We ran DFT-r2SCAN on Ca2ScHfO6 [P21/c] and found that its heat of formation is -3.33 eV/atom.

We ran r2SCAN+U on CuCr2(P2O7)2 [P2_1/c] and found that its Cu-site Vzz is -11.5 ×10²¹ V/m², its (Vxx − Vyy)/Vzz at the Cu site is 0.11, its size of the Cu NMR quadrupolar coupling CQ is 61.2 MHz, its highest NQR transition frequency for Cu is 30.7 MHz, its Cr-site Vzz is 1.40 ×10²¹ V/m² and its (Vxx − Vyy)/Vzz at the Cr site is 0.26.

When WTeSe [P-3m1] is calculated with r2SCAN+rVV10, the average self-force constant of W is 316 N/m, the average self-force constant of Te is 191 N/m and the average self-force constant of Se is 187 N/m.

We ran DFT-r2SCAN on Nb and O on each other's sites in α-niobium dioxide [I4_1/a] (charge: 0) (remark: ends as another defect, in which an exchanged atom lies far from the site that it was given) and found that its formation energy of a close antisite pair is 6.19 eV.

When ZrRhAs [F-43m] is calculated with PBEsol+DMFT, the largest paramagnetic-state d-shell local moment at long times is 0.022 μ_B and the maximum short-time (τ = 0) d-shell moment is 1.190 μ_B.

We ran DFT-r2SCAN on AgSe3 [I4/mmm] and found that its imaginary part of the dielectric constant due to interband transitions at 0.5 eV is 131, its imaginary part of the dielectric constant due to interband transitions at 0.75 eV is 27, its imaginary part of the dielectric constant due to interband transitions at 1 eV is 12, its imaginary part of the dielectric constant due to interband transitions at 1.25 eV is 7.6, its imaginary part of the dielectric constant due to interband transitions at 1.5 eV is 25 and its imaginary part of the dielectric constant due to interband transitions at 2 eV is 28.

When ScMg2In5 [I4/mmm] is calculated with DFT-r2SCAN, the heat of formation is -0.20 eV/atom.

We ran DFT-r2SCAN on V6NiGa [Pm-3] and found that its free-carrier plasma frequency is 3.17 eV, its RMS Fermi velocity is 2.17 ×10⁵ m/s, its figure of merit ρ0λ is 12.0 ×10⁻¹⁶ Ω m² and its spin polarisation of the current is -16 %.